Simulation summary

Compound & Space group & System & Method & Remark & Result \\
\hline
Hg$_2$ZnTe$_3$ & Cc, no. 9 & Fe$_\text{Zn}$ center & r²SCAN+rVV10 with HSE06 band edges & - & transition level above valence band (+1/0) 0.26 eV; transition level below conduction band (+1/0) 0.40 eV \\
Ge3O4 & P42/mbc & C on O's site, site 8h at 0.1 0.62 0 & HSE06 & further charges may be stable & transition level above valence band (0/-1) 1.02 eV; transition level below conduction band (0/-1) 2.16 eV; transition level above valence band (-1/-2) 1.34 eV; transition level below conduction band (-1/-2) 1.84 eV \\
Y$_3$Au$_3$Sb$_4$ & I$\bar{4}$3d, no. 220 & Ba$_\text{Au}$ center & HSE06 & further charges may be stable & transition level above valence band (+1/0) 0.97 eV; transition level below conduction band (+1/0) 0.00 eV \\
β-silver metavanadate & Cm, no. 8 & Fe$_\text{V}$ center, site 2a at 0.42 0 0.64 & r²SCAN with HSE06 band edges & further charges may be stable & transition level above valence band (0/-1) 1.41 eV; transition level below conduction band (0/-1) 1.45 eV; transition level above valence band (-1/-2) 1.92 eV \\